K3OsNb2O9 [P4/mmm, No. 123] by r2SCAN => largest site-resolved magnetic moment 1.00 Bohr magnetons, volume magnetization μ_0M 0.00 T, energy of the lowest non-ferromagnetic order relative to the ferromagnetic state -223 meV per magnetic atom
NaAgFe2S4 [Pc, No. 7] by HSE06 => largest site-resolved magnetic moment 3.72 Bohr magnetons, volume magnetization μ_0M 0.00 T, energy of the lowest non-ferromagnetic order relative to the ferromagnetic state -361 meV per magnetic atom
CaYNiF7 [P21, No. 4] by r2SCAN+U => largest site-resolved magnetic moment 1.75 Bohr magnetons, volume magnetization μ_0M 0.00 T, energy of the lowest non-ferromagnetic order relative to the ferromagnetic state -15.9 meV per magnetic atom
TiCoH3 [Cmcm, No. 63] by r2SCAN => largest site-resolved magnetic moment 1.00 Bohr magnetons, volume magnetization μ_0M 0.00 T, magnitude of the spin polarisation of the Fermi-level density of states 0.00 %, energy of the lowest non-ferromagnetic order relative to the ferromagnetic state -28 meV per magnetic atom